First-principles data

Task: estimate the rVV10 result for V2Re2STe7 [P3m1].
Answer: unit cell volume 307.1 Å³ and number of formula units Z 1